Simulation summary

Na2TiO2S (C2/c) was studied in DFT (r2SCAN), where its net magnetic moment equals 0.00 μB/formula unit.

Within r2SCAN+U, Fe$_{4}$WO$_{9}$ (#2) is found to have a magnetic moment of 0.00 μB/formula unit.

Zr$_{3}$Nb$_{2}$Bi$_{3}$ (#193) was studied in DFT (r2SCAN), where its net moment equals 0.00 μB/formula unit.

La$_{3}$Rh$_{3}$Sb$_{4}$ (#220) was studied in DFT (r2SCAN), where its net moment equals 0.00 μB/formula unit.

VSn$_{2}$PtSe$_{8}$ (#156) was studied in rVV10 (remark: another spin order may be lower), where its magnetic moment equals 1.26 μB/formula unit.

Within DFT (r2SCAN), AgTi2(AsO4)3 (R-3c) is found to have a net moment per formula unit of 0.00 μB.

Within DFT (r2SCAN), rhombohedral MgMnW3N5 (R3m, #160) (remark: the magnetic order is undecided) is found to have a magnetic moment per formula unit of 0.00 μB.

Li$_{9}$MoTc$_{7}$O$_{32}$ (#8) was studied in DFT (r2SCAN), where its net magnetic moment equals 0.00 μB/formula unit.

Pb$_{2}$CdTeO$_{6}$ (#148) was studied in r2SCAN+rVV10, where its total magnetic moment equals 0.00 μB/formula unit.

Within DFT (r2SCAN), Th$_{3}$Cu$_{3}$Be$_{2}$Si (#189) is found to have a magnetic moment of 1.23 μB per formula unit.

LiBeH$_{2}$(BH$_{4}$) (#1) was studied in DFT (PBE), where its total magnetic moment equals 0.00 μB per formula unit.

Within r2SCAN+rVV10, Ca$_{15}$GeSe$_{6}$S$_{10}$ (#229) is found to have a magnetic moment of 0.00 μB/formula unit.

Within r2SCAN+rVV10, KNaSb2O6 (I-42m) is found to have a magnetic moment of 0.00 μB per formula unit.

PbSn$_{3}$O$_{8}$ (#65) was studied in DFT (r2SCAN), where its net magnetic moment equals 0.00 μB/formula unit.

Within DFT (r2SCAN), InHf$_{3}$N$_{2}$ (#187) is found to have a net magnetic moment of 0.00 μB/formula unit.

Within DFT (r2SCAN), Ba24AuIn16P31 (P1) is found to have a total magnetic moment of 0.00 μB per formula unit.

CuSeO$_{4}$ (#63) was studied in PBE+D3(BJ) (remark: other calculations of this phase find no net moment), where its total magnetic moment per formula unit equals 1.00 μB.

Within rSCAN, TaNbVO$_{6}$ (#8) (remark: another spin order may be lower) is found to have a M$_{tot}$ per f.u. of 3.00 Bohr magnetons.

MgGa$_{2}$GeN$_{4}$ (#160) was studied in DFT (r2SCAN), where its magnetic moment equals 0.00 μB per formula unit.

Within DFT (r2SCAN), NaY$_{2}$RuO$_{6}$ (#14) is found to have a magnetic moment per formula unit of 0.00 μB.

Li$_{7}$Pt$_{2}$As$_{3}$ (#156) was studied in DFT (PBE), where its net magnetic moment equals 0.00 μB per formula unit.

ReSeTe (#187) was studied in DFT (PBE), where its net moment equals 0.30 μB/formula unit.

Within DFT (r2SCAN), ScMoO$_{2}$ (#13) is found to have a net magnetic moment of 0.00 μB/formula unit.

Within DFT (r2SCAN), YScN$_{2}$ (#166) is found to have a total magnetic moment per formula unit of 0.00 μB.